First-principles data

* AgInSnSe4 (I-4): r2SCAN+rVV10 net moment 0.00 μB/formula unit